First-principles data

orthorhombic ErMnGe [Pnma] / r2SCAN meta-GGA / first-neighbor distance r(Mn–Ge): 2.60 Å / first-neighbor distance r(Er–Ge): 2.95 Å
hexagonal plutonium diboride [P6/mmm] / r2SCAN meta-GGA / net magnetic moment μ: 0.00 Bohr magnetons per atom